Calculated properties

BiO6Y3 (space group R-3) by r2SCAN meta-GGA => mean Bader basin volume (Y) 13.3 Å³, mean Bader basin volume (Bi) 18.0 Å³, mean Bader basin volume (O) 16.3 Å³